DFT results

* Mg3Sc4Cu (P4/mmm, tetragonal): PBEsol ΔHf -0.08 eV per atom
* Cs2MnSnBr6 (Fm-3m, cubic): r²SCAN+U+rVV10 ΔHf -1.48 eV per atom